Simulation summary

## cadmoselite (cadmium selenide) (CdSe)
GGA-PBEsol results
lowest optical phonon at the zone centre (negative if imaginary): 29.87 cm⁻¹
mean linear thermal expansion coefficient at 300 K: 3.453 10⁻⁶/K
thermal expansion coefficient across the c axis at 300 K: 3.943 10⁻⁶/K
mean Grüneisen parameter at 300 K: 0.382
heat capacity at constant pressure at 300 K: 48.18 J/(mol K)
entropy at 298.15 K: 86.54 J/(mol K)
expt.: linear thermal expansion coefficient = 3.8 10⁻⁶/K (300 K), linear thermal expansion coefficient = 4.4 10⁻⁶/K (wurtzite, in the basal plane, 300 K), heat capacity = 49.8 J/(mol K) (300 K), standard entropy = 85 J/(mol K) (α, 298.15 K, second law evaluation, transpiration vapour pressure)